First-principles data

| crystal | symmetry | system | theory | result |
|---|---|---|---|---|
| MgPb₂I₆ | #12 | - | PET-MAD-S 1.6+D3(BJ) (machine-learned potential) | lowest optical phonon at the zone centre (negative if imaginary) 17.96 cm⁻¹ |
| elpasolite Rb₂NaYF₆ | #225 | - | HSE06 | theoretical least direct gap 8.84 eV |
| LiFeSiO4 | C2221 | - | r2SCAN | bulk modulus 58 GPa |
| TiSiO₄ | #88 | - | HSE06+BSE | binding energy of the lowest direct exciton 0.629 eV; energy of the lowest bright exciton 3.588 eV; refractive index at 589 nm with excitons 2.397 |
| vertical HgI₂/MgAl₂Se₄ heterostructure of monolayers | - | - | r2SCAN+rVV10 with HSE06 band edges | electron barrier from the lower sheet into the upper -0.629 eV |
| La₂MgPt₂Al₃ | #8 | - | r2SCAN | plasma frequency 3.29 eV; rms Fermi velocity 3.29 ×10⁵ m/s; resistivity times mean free path 17.3 ×10⁻¹⁶ Ω m²; lowest plasma frequency 2.74 eV; highest plasma frequency 3.78 eV; resistivity times mean free path along best axis 14.1 ×10⁻¹⁶ Ω m² |
| Sr₂PtCuGa₄ | #38 | - | r2SCAN | mean Bader charge (Sr) 1.36 e; mean Bader charge (Pt) -1.48 e; mean Bader charge (Cu) -0.63 e; mean Bader charge (Ga) -0.15 e |
| Ga₂BN₃ | #44 | at 10 GPa | r2SCAN | lattice constant a 2.911 Å; lattice constant b 8.786 Å; lattice constant c 4.226 Å; density 5.907 g/cm³; mean distance to the nearest neighbour 1.686 Å; shortest distance from N to its first shell of neighbours 1.538 Å |
| CrTi₂Se₄ | #12 | - | r2SCAN | states at the Fermi level 0.24 per eV per atom |
| Sr2Rh2Zn3 | C2/m | - | r2SCAN | reflectance (450 nm) 49 %; reflectance (550 nm) 53 %; reflectance (633 nm) 55 %; reflectance (650 nm) 56 % |
| TiZn2Sn | P4/mmm | - | r2SCAN | volume 17 Å³ per atom |
| ullmannite-type PdSbS | #198 | - | r2SCAN | volume 20 Å³ per atom |